{"compound": "BeMgSe2", "space_group": "P-42_1m, No. 113", "method": "r2SCAN+rVV10", "unit cell volume [Å³]": 1500, "number of formula units Z": 20}
{"compound": "Pd3Sr2", "space_group": "Cmce, No. 64", "method": "r2SCAN", "unit cell volume [Å³]": 468.4, "number of formula units Z": 4}
{"compound": "CeEuN2", "space_group": "R-3m, No. 166", "method": "r2SCAN", "unit cell volume (hexagonal axes) [Å³]": 196.4, "number of formula units Z": 3}
{"compound": "CLi", "space_group": "P6_3/mmc, No. 194", "method": "PBEsol", "remark": "doubtful", "unit cell volume (Z = 2) [Å³]": 43.85, "volume per atom [Å³]": 10.96}
{"compound": "Ac2O7Ti2", "space_group": "Cmc2_1, No. 36", "method": "r2SCAN", "unit cell volume (Z = 4) [Å³]": 585.6}
{"compound": "ScInN2", "space_group": "R-3m", "method": "PET-OMat-S (machine-learned potential)", "unit cell volume (hexagonal axes) [Å³]": 147.4, "number of atoms in the cell": 12}
{"compound": "Cu3Se2", "space_group": "R32, No. 155", "method": "HSE06", "unit cell volume (hexagonal axes) [Å³]": 257.0, "number of formula units Z": 3}
{"compound": "Co8Ni8Si7Ti6", "space_group": "Fm-3m, No. 225", "method": "r2SCAN", "unit cell volume (Z = 4) [Å³]": 1355}